AgCu intermetallic [Pm-3m] by rSCAN → unit cell volume (2 atoms) 28.88 Å³, volume per atom 14.44 Å³
strontium palladium oxide (Sr4Pd4O11) [Pm] by r²SCAN → unit cell volume (Z = 1) 247.8 Å³
calcium bismuth oxide (CaBi2O6) [P-31m] by AM05 → unit cell volume 135.0 Å³, number of formula units Z 1
B20 nickel monosilicide by r²SCAN → unit cell volume 88.99 Å³, number of formula units Z 4, volume per atom 11.12 Å³
barium copper gallium sulfide (BaCu2GaS4) [I-42m] by GGA-PBEsol → unit cell volume (16 atoms) 325.5 Å³
cobalt silver antimonide (CoAgSb4) [P21/c] by SevenNet-l3i5 (machine-learned potential) → unit cell volume 278.9 Å³, number of formula units Z 2
calcium lead germanide (CaPbGe) [Cmcm] by r²SCAN → unit cell volume (12 atoms) 329.8 Å³
gallium aluminum telluride (GaAlTe3) [Cc] by r²SCAN → unit cell volume 650.6 Å³, number of formula units Z 4
Ir4AgGa3 intermetallic [P4/mmm] by PET-MAD-S 1.6 (machine-learned potential) → unit cell volume (Z = 1) 114.1 Å³
MgAgAl intermetallic [Amm2] by r²SCAN → unit cell volume 436.3 Å³, number of formula units Z 8
La2Al2TeSe3 [Pm] by optPBE-vdW → unit cell volume (8 atoms) 211.6 Å³
CeCu2Si2 [I4/mmm] by MACE-MPA-0 (machine-learned potential) → unit cell volume 165.1 Å³, number of atoms in the cell 10
SnGe9Si2 [P3m1] by GFN1-xTB (tight binding) → unit cell volume 293.3 Å³, number of formula units Z 1
zirconium selenide (Zr2Se3) [R-3m] by r²SCAN+D4 → unit cell volume (hexagonal axes) 356.8 Å³, number of atoms in the cell 15
strontium ruthenium niobium oxide (Sr2RuNbO6) [I4/m] by r²SCAN → unit cell volume (20 atoms) 251.9 Å³, volume per atom 12.60 Å³
CsMgAsS3 [P21/m] by r²SCAN+rVV10 → unit cell volume (Z = 2) 330.7 Å³